First-principles data

Q: What does r²SCAN give for NaDyPd₆O₈ in No. 200 (temp. 300 K)?
A: The phonon frequency below which 50% of the heat is carried is 63 cm-1 and the phonon frequency below which 90% of the heat is carried is 170 cm-1.

Q: What does r²SCAN give for PdPt7Ge2Bi2 in I4/mmm?
A: The average Bader volume per Pd atom is 13.9 Å^3, the average Bader volume per Pt atom is 20.1 Å^3, the average Bader volume per Ge atom is 16.4 Å^3 and the average Bader volume per Bi atom is 23.8 Å^3.